Simulation summary

CoPt2Ni (P4/mmm) by SevenNet-l3i5 (machine-learned potential) => cell volume (Z = 1) 53.77 Å³, volume per atom 13.44 Å³